* RbKLiAlF<sub>6</sub> (R-3m, #166): DFT-r2SCAN unit cell volume (hexagonal axes, Z = 6) 777.0 Å³
* Al<sub>2</sub>B<sub>4</sub>As<sub>3</sub>P<sub>3</sub> (Cm, #8): DFT-PBEsol (remark: doubtful: it relaxed to a cell whose proportions differ from the given one's by over 8%) conventional cell volume 366.0 Å³, number of formula units Z 2, volume per atom 15.25 Å³
* NiTiTe<sub>4</sub> (P2<sub>1</sub>/m, #11): r²SCAN+rVV10 unit cell volume 310.2 Å³, number of atoms in the cell 12
* CoInSi (P2<sub>1</sub>/m, #11): DFT-HSE06 unit cell volume (6 atoms) 91.35 Å³
* C<sub>2</sub>H<sub>7</sub>NS (Cc, #9): r²SCAN+rVV10 cell volume (44 atoms) 410.1 Å³, volume per atom 9.320 Å³
* HgCd<sub>2</sub>O<sub>3</sub> (C2, #5): DFT-r2SCAN conventional cell volume 339.4 Å³, number of atoms in the cell 24
* GaCrTe<sub>3</sub> (P2<sub>1</sub>/m, #11): r²SCAN+rVV10 unit cell volume (10 atoms) 296.1 Å³
* MnBi (P63/mmc): PET-OMat-S (machine-learned potential) unit-cell volume 92.63 Å³, number of formula units Z 2